Computed values

LaGaOS₂ in Pbcm, Zr-on-La substitution (ZrLa)
functional: r2SCAN with HSE06 band edges
number of unpaired electrons per defect of charge +1: 0.00
number of unpaired electrons per defect of charge 0: 1
number of unpaired electrons per defect of charge -1: 2